| crystal | space group | case | functional | remark | result |
|---|---|---|---|---|---|
| Y2S3 | P21/m | - | r²SCAN | - | electron effective mass along [010] 0.44 m₀; electron m* at 3° relative to the a–b plane normal 0.97 m₀; effective mass of electrons at an angle of 3° to the crystallographic a axis 2.2 m₀ |
| Ca4CuZn3 | #25 | - | r²SCAN | metallic, and in good metals electrons carry most of the heat | B/G ratio 2.27; longitudinal elastic wave velocity (v_l) 4.08 km s⁻¹; v_t 2.15 km s⁻¹; v_m 2.40 km s⁻¹; Debye temperature θ_D 243 K; κ_ph,min 0.54 W m-1 K-1 |
| TiRh5Al4 | #123 | - | r²SCAN | - | volume per atom 13.5 Å³/atom |
| Mg3V2O8 (magnesium orthovanadate) | #64 | +3.6% [001] uniaxial strain, lateral dimensions fixed | PBEsol | - | lowest zone-centre optic mode frequency (negative when imaginary) 133.3 1/cm; orientationally averaged electronic relative permittivity ε_r,∞ 3.766; polarization-averaged long-wavelength refractive index 1.941 |